DFT results

Compound & Symmetry & Theory & Result \\
\hline
C15 CaAl$_2$ & Fd$\bar{3}$m, #227 & DFT-r2SCAN & cell volume V (24 atoms) 509.4 Å³; volume per atom 21.22 Å³ \\
In8Se5S3 & Cm & PBE+D3(BJ) & cell volume V (32 atoms) 893.1 Å³; volume per atom 27.91 Å³ \\
K$_3$Mo$_{10}$O$_{30}$ & C2/m, #12 & optB88-vdW & cell volume V (Z = 2) 1220 Å³ \\
Cu2HfSSe2 & C2/m & DFT-HSE06 & cell volume V (24 atoms) 489.2 Å³ \\
Mo$_2$Hf$_2$C$_3$ & R3m, #160 & DFT-r2SCAN & cell volume V (hexagonal axes) 266.4 Å³; number of formula units Z 3 \\
Pb$_3$S$_2$Br$_2$ & C2/m, #12 & DFT-PBEsol & cell volume V 445.2 Å³; number of formula units Z 2 \\
hexagonal CdTe & - & DFT-PBEsol & cell volume V (Z = 2) 137.5 Å³ \\
GeSi$_5$ & P3m1, #156 & GFN1-xTB (tight binding) & cell volume V 134.0 Å³; number of formula units Z 1 \\
WO$_3$ & P2$_1$/c, #14 & r2SCAN+U & cell volume V (Z = 4) 211.8 Å³; volume per atom 13.24 Å³ \\
Ti$_3$Re$_2$Cd & P4/mmm, #123 & DFT-r2SCAN & cell volume V 97.98 Å³; number of formula units Z 1 \\
α-PbO2-type TiO$_2$ & - & Buckingham (force field) & cell volume V (Z = 4) 120.1 Å³; volume per atom 10.00 Å³ \\
Au$_2$CuSn & P$\bar{6}$m2, #187 & DFT-r2SCAN & cell volume V (4 atoms) 79.37 Å³; volume per atom 19.84 Å³ \\